First-principles data

formula & symmetry & functional & remark & result \\
\hline
Dy$_2$IrRu$_3$Si$_4$ (dysprosium iridium ruthenium silicide) & C222 & DFT (PBEsol) & - & unit cell volume (20 atoms) 324.7 Å³ \\
vacancy-ordered double perovskite cesium hafnium chloride & - & DFT (r2SCAN) & - & volume of the unit cell (Z = 4) 1147 Å³ \\
CdInGaSe2Te2 & C2 & hybrid DFT (HSE06) & - & cell volume V (14 atoms) 442.1 Å³ \\
CsFeF$_6$ (cesium iron fluoride) & R$\bar{3}$m & DFT (PBEsol) & - & unit cell volume (hexagonal axes) 414.3 Å³; number of formula units Z 3 \\
intermetallic Li$_2$AgAl & F$\bar{4}$3m & DFT (PBE) & - & cell volume V (16 atoms) 254.8 Å³ \\
Cd$_3$Sn$_2$SeTe$_4$ & I4mm & DFT (r2SCAN) & - & unit cell volume (Z = 2) 576.0 Å³ \\
intermetallic AuBe & P2$_1$3 & TPSS & - & volume of the conventional unit cell 103.4 Å³; number of formula units Z 4; volume per atom 12.92 Å³ \\
Zr$_4$Se$_3$S & C2 & PET-OMat-S (machine-learned potential) & - & cell volume 315.0 Å³; number of formula units Z 2 \\
sodium chromite & C2/m & MACE-MPA-0 (machine-learned potential) & - & unit cell volume 87.04 Å³; number of atoms in the cell 8; volume per atom 10.88 Å³ \\
CuIn$_3$As$_2$Se$_2$ & P$\bar{4}$m2 & PET-MAD-S 1.6 (machine-learned potential) & - & cell volume (8 atoms) 211.6 Å³ \\
Fe$_9$F$_{29}$ (iron fluoride) & P6$_3$/m & r2SCAN+U & - & unit cell volume (Z = 2) 1009 Å³ \\
Au$_2$RuO$_5$ (gold ruthenium oxide) & Imma & DFT (r2SCAN) & - & unit cell volume 926.7 Å³; number of formula units Z 8 \\
YIn$_3$N$_4$ (yttrium indium nitride) & Pm$\bar{3}$m & DFT-LDA & - & volume of the unit cell (Z = 1) 102.9 Å³; volume per atom 12.86 Å³ \\
HfCoAl5 & P4/mmm & DFT (r2SCAN) & - & cell volume 110.3 Å³; number of formula units Z 1; volume per atom 15.76 Å³ \\
intermetallic Mn$_2$Fe$_3$ & C2/c & DFT (r2SCAN) & - & volume of the unit cell 265.6 Å³; number of atoms in the cell 20 \\
Ba$_2$MnTeO$_6$ & Fm$\bar{3}$m & hybrid DFT (HSE06) & not the ground state & cell volume (Z = 4) 555.3 Å³ \\
C$_5$H$_2$BrI$_2$N & Pnma & r2SCAN+rVV10 & - & cell volume V 788.9 Å³; number of formula units Z 4 \\
Ca$_2$AgGe (calcium silver germanide) & Amm2 & DFT (PBEsol) & - & conventional cell volume 198.4 Å³; number of atoms in the cell 8; volume per atom 24.80 Å³ \\
Nb$_2$WTiO$_8$ (niobium tungsten titanium oxide) & Cmmm & DFT (r2SCAN) & - & volume of the conventional unit cell 271.8 Å³; number of atoms in the cell 24 \\
zinc-blende cadmium sulphide & F$\bar{4}$3m & DFT (PBE) & - & volume of the conventional unit cell 212.2 Å³; number of atoms in the cell 8 \\
Ga5C & C2/m & DFT (r2SCAN) & - & conventional cell volume (Z = 4) 448.1 Å³ \\
MnTiS$_2$Br$_2$ & Pmm2 & rev-vdW-DF2 & - & cell volume V (6 atoms) 130.9 Å³ \\
SrHg$_2$As$_2$ (strontium mercury arsenide) & P$\bar{3}$m1 & SevenNet-l3i5 (machine-learned potential) & - & conventional cell volume (5 atoms) 135.4 Å³ \\
C$_6$H$_8$N$_3$O$_5$Re & P$\bar{1}$ & rVV10 & - & unit-cell volume (46 atoms) 465.8 Å³ \\